AM05 gives ZrPd6Pt2 [Immm] (remark: doubtful: it includes the strain energy of another functional's geometry) a ZrPt$_8$–ZrPd$_8$ mixing energy (I4/mmm endmembers as reference) of -6.161 meV atom⁻¹.